Simulation summary

| compound | symmetry | system | method | result |
|---|---|---|---|---|
| CaHfNbIr2 | I-4m2 | - | r²SCAN | D(E$_F$) with spin-orbit interaction 0.53 per eV per atom; cohesive energy E$_c$ including the spin-orbit interaction 6.15 eV atom⁻¹ |
| LiSr2TcN4 | P21/m | - | r2SCAN shifted to the HSE06 gap | computed E$_{onset}$ − E$_g$ 0.42 eV; optical absorption edge at 10 μm⁻¹ (direct transitions only) 3.40 eV; α at 589 nm (direct transitions only) 0.00 per μm; ideal solar conversion efficiency of a 0.5 micron thick PV cell without phonon-assisted absorption 7.2 % |
| Mg$_4$HgSSe$_4$ | R3m | - | r²SCAN | lowest zone-center optical phonon frequency (negative if imaginary) 22.23 cm-1 |
| AgPS$_3$ | C2/m | - | r2SCAN shifted to the HSE06 gap | b-axis refractive index at 589 nm 2.41; refractive index n in the crystallographic c direction at λ = 589 nm 2.56; refractive index along a* (λ = 589 nm) 2.70 |
| CaMg2N2 | P-3m1 | -2.25% uniaxial strain along [0001] | r²SCAN | energy difference ΔE with respect to the unstrained lattice 3.753 meV/atom; longitudinal stress in uniaxial tension (+) or compression (−) -3.953 GPa |
| FeCo$_5$Ga$_2$ intermetallic | I4/mmm | - | r2SCAN+rVV10 | formation energy per atom -0.14 eV atom⁻¹ |
| ScNb$_3$(PO$_4$)$_6$ | R3 | - | r2SCAN shifted to the HSE06 gap | n$_o$(589 nm) 1.83; refractive index n in the crystallographic c direction at λ = 589 nm 1.81 |
| calcium silver fluoride (CaAgF$_5$) | P$\bar{1}$ | - | r²SCAN | average Bader volume of Ag 13.0 Å^3; average Bader volume of Ca 12.2 Å^3; average Bader volume of F 16.7 Å^3 |